KCu₂MnCl₈ (potassium copper manganese chloride) (P1̄, No. 2) was studied in r2SCAN+U+rVV10 shifted to the HSE06 gap, where its RI at 589 nm (vibration direction 26° from a) equals 1.84, its n (λ = 589 nm, E at 28° to b) equals 2.16 and its refractive index at 589 nm at 58° to the c axis equals 2.42.

α-CrPO₄ was studied in r2SCAN+U shifted to the HSE06 gap, where its na(589 nm) equals 1.75, its nb(589 nm) equals 1.83 and its refractive index nc at 589 nm equals 1.80.

Within r2SCAN+rVV10 shifted to the HSE06 gap, CsScSnCl₆ (cesium scandium tin chloride) (P312, No. 149) is found to have an ordinary refractive index at 589 nm of 1.85 and a refractive index nc at 589 nm of 1.76.

Within r2SCAN shifted to the HSE06 gap + SOC, CaYbI4 (C2/m) is found to have a n(589 nm) for E ⊥ bc of 1.91, a nb(589 nm) of 2.06 and a refractive index nc at 589 nm of 2.06.

BaBeTiO4 (Cm) was studied in r2SCAN shifted to the HSE06 gap, where its refractive index nc at 589 nm equals 1.83, its nb(589 nm) equals 1.84 and its n(589 nm) for E ⊥ bc equals 1.86.

Sr₄PbTe₅ (strontium lead telluride) (I4/mmm, No. 139) was studied in r2SCAN shifted to the HSE06 gap + SOC, where its ordinary refractive index at 589 nm equals 3.25 and its refractive index nc at 589 nm equals 3.06.

Within r2SCAN shifted to the HSE06 gap, RbKAgH₃ (rubidium potassium silver hydride) (P2₁/m, No. 11) is found to have a refractive index n for 589 nm light polarised normal to (001) of 1.74, a na(589 nm) of 1.88 and a nb(589 nm) of 1.89.

Within r2SCAN shifted to the HSE06 gap, LiVO₂F₂ (P2₁/m, No. 11) is found to have a RI at 589 nm (vibration direction 14° from a) of 1.74, a refractive index at 589 nm at 35° to the c axis of 2.08 and a nb(589 nm) of 2.30.

Within r2SCAN shifted to the HSE06 gap, Nd₃FeGaS₇ (neodymium iron gallium sulfide) (P6₃, No. 173) is found to have an ordinary refractive index at 589 nm of 2.49 and a refractive index nc at 589 nm of 2.53.

Ba₂CeSbO₆ (C2/m, No. 12) was studied in r2SCAN+U shifted to the HSE06 gap, where its refractive index (589 nm, nearly ⊥ bc plane) equals 1.95, its nb(589 nm) equals 1.95 and its refractive index at 589 nm at 7° to the c axis equals 1.96.

Within r2SCAN shifted to the HSE06 gap, Pr₂ThS₅ (praseodymium thorium sulfide) (Pnma, No. 62) is found to have a na(589 nm) of 2.84, a nb(589 nm) of 2.86 and a refractive index nc at 589 nm of 2.81.

C₁₂H₁₄N₂OS (P1̄, No. 2) was studied in r2SCAN+rVV10 shifted to the HSE06 gap, where its refractive index at 589 nm at 39° to the c axis equals 1.70, its RI at 589 nm (vibration direction 38° from a) equals 1.78 and its n (λ = 589 nm, E at 29° to b) equals 1.98.

Within r2SCAN shifted to the HSE06 gap + SOC, AgBi2S3F (P21/m) is found to have a RI at 589 nm (vibration direction 51° from a) of 3.57, a nb(589 nm) of 4.33 and a refractive index at 589 nm at 35° to the c axis of 4.97.

Within r2SCAN+rVV10 shifted to the HSE06 gap, C2H10AlN (P21/c) is found to have a nb(589 nm) of 1.58, a refractive index at 589 nm for light polarized nearly perpendicular to the ab plane of 1.60 and a RI at 589 nm (vibration direction 6° from a) of 1.62.

Ba₂CuSi₂O₇ (P4̄2₁m, No. 113) was studied in r2SCAN shifted to the HSE06 gap, where its ordinary refractive index at 589 nm equals 1.72 and its refractive index nc at 589 nm equals 1.67.

YIrF₆ (yttrium iridium fluoride) (R3̄, No. 148) was studied in r2SCAN shifted to the HSE06 gap + SOC, where its ordinary refractive index at 589 nm equals 1.57 and its refractive index nc at 589 nm equals 1.59.